Computed values

* cubic Rh3Sn7 intermetallic (Im-3m): a learned potential, quasi-harmonic to first order, at constant pressure, on a structure that the potential relaxed and DFT didn't molar heat capacity C_p at 300 K using a machine-learning force field 245 J/(mol K)
* Li4TiO4 (Cmcm): a learned potential, quasi-harmonic to first order, at constant pressure, on a structure that the potential relaxed and DFT didn't molar heat capacity C_p at 300 K using a machine-learning force field 163.8 J/(mol K)
* tetragonal LiDy2Rh2Bi2 intermetallic (P-4m2): a learned potential, quasi-harmonic to first order, at constant pressure, on a structure that the potential relaxed and DFT didn't molar heat capacity C_p at 300 K using a machine-learning force field 170.8 J/(mol K)
* hexagonal Mg2Ir3Ge (magnesium iridium germanide) (P63/mmc): a learned potential, quasi-harmonic to first order, at constant pressure, on a structure that the potential relaxed and DFT didn't molar heat capacity C_p at 300 K using a machine-learning force field 145.8 J/(mol K)